Compound	Symmetry	Method	Result
COS	R3m	vdW-DF3-opt1	volume of the conventional unit cell (hexagonal axes) 175.6 Å³; number of atoms in the cell 9
AgPSe	Pnma	r2SCAN meta-GGA	volume of the conventional unit cell (12 atoms) 273.7 Å³
Ba2ZrPbO6	P4/mmm	DFT (PBE)	volume of the conventional unit cell (Z = 1) 157.5 Å³; volume per atom 15.75 Å³
GeSSe	P3m1	PBE+D3(BJ)	volume of the conventional unit cell (3 atoms) 62.35 Å³; volume per atom 20.78 Å³
Y2Ga9Sn	P4/mmm	r2SCAN meta-GGA	volume of the conventional unit cell 236.2 Å³; number of atoms in the cell 12
Hg2GeSe4	Pmn21	r²SCAN+rVV10	volume of the conventional unit cell (14 atoms) 380.4 Å³
MgZnO2	Pmc21	r2SCAN meta-GGA	volume of the conventional unit cell (8 atoms) 94.44 Å³; volume per atom 11.80 Å³
A15 Ta3Ge	-	r2SCAN meta-GGA	volume of the conventional unit cell (Z = 2) 136.4 Å³
PtSTe	R3m	r²SCAN+D3(BJ)	volume of the conventional unit cell (hexagonal axes) 194.9 Å³; number of formula units Z 3
K3GaAl8	I-4m2	r2SCAN meta-GGA	volume of the conventional unit cell 607.4 Å³; number of atoms in the cell 24
GeSiN2O	Cc	DFT (PBEsol)	volume of the conventional unit cell 257.7 Å³; number of atoms in the cell 20; volume per atom 12.89 Å³
CaScZn2	P4/mmm	r2SCAN meta-GGA	volume of the conventional unit cell 83.56 Å³; number of atoms in the cell 4
MgRuAs	P-62m	optB88-vdW	volume of the conventional unit cell (9 atoms) 143.5 Å³
Li2FeAlO4	C2221	r²SCAN+U	volume of the conventional unit cell (Z = 4) 352.0 Å³
manganese(II) metasilicate clinopyroxene	-	r2SCAN meta-GGA	volume of the conventional unit cell (Z = 8) 462.8 Å³; volume per atom 11.57 Å³
MgCuAl	Fmmm	r2SCAN meta-GGA	volume of the conventional unit cell 376.8 Å³; number of atoms in the cell 24
SiGeO4	C2/c	rigid-ion Morse (force field)	volume of the conventional unit cell 620.0 Å³; number of formula units Z 8
Hf2ZrN4	Cmcm	r2SCAN meta-GGA	volume of the conventional unit cell (28 atoms) 335.4 Å³
B2PN	Pmc21	DFT (PBEsol)	volume of the conventional unit cell 68.62 Å³; number of atoms in the cell 8
Nb2Mo3O13Cl2	Pm	r²SCAN+rVV10	volume of the conventional unit cell 305.8 Å³; number of formula units Z 1
CrB-type YGe	Cmcm	DFT (PBE)	volume of the conventional unit cell (8 atoms) 182.9 Å³; volume per atom 22.87 Å³
PtCu5	C2/m	MACE-MPA-0 (machine-learned potential)	volume of the conventional unit cell 153.1 Å³; number of atoms in the cell 12
Nb3Mo3PtAl	R3	r²SCAN+SOC	volume of the conventional unit cell (hexagonal axes) 390.6 Å³; number of formula units Z 3
RbKSe	Pnma	r²SCAN+D3(BJ)-ATM	volume of the conventional unit cell 423.3 Å³; number of formula units Z 4; volume per atom 35.27 Å³
AuCo2Sn2	Pmma	MACE-MPA-0 (machine-learned potential)	volume of the conventional unit cell (10 atoms) 167.3 Å³; volume per atom 16.73 Å³
LaBN	Cmcm	r2SCAN meta-GGA	volume of the conventional unit cell (Z = 4) 171.7 Å³; volume per atom 14.31 Å³
MoPd3Zn2	P4/mmm	DFT (PBEsol)	volume of the conventional unit cell (6 atoms) 84.10 Å³
ZrTe2	P63/mmc	DFT-LDA	volume of the conventional unit cell (6 atoms) 176.6 Å³
Cu2HgSnS4	I-42m	rVV10	volume of the conventional unit cell (Z = 2) 357.7 Å³
Mg7MnO8	P4/mmm	r2SCAN meta-GGA	volume of the conventional unit cell (16 atoms) 151.8 Å³
HfSi2 (hafnium disilicide)	Fm-3m	rev-vdW-DF2	volume of the conventional unit cell (Z = 4) 242.8 Å³; volume per atom 20.23 Å³
wurtzite boron nitride	-	WC	volume of the conventional unit cell (Z = 2) 23.80 Å³; volume per atom 5.951 Å³